DFT results

Ta0.222Nb0.778Ge2 (P6222), random alloy
functional: DFT (r2SCAN)
mixing energy: -0.6 meV/atom
interaction parameter: -0.011 eV per shared site
density: 8.84 g/cm³
volume above Vegard's law: 0.0 %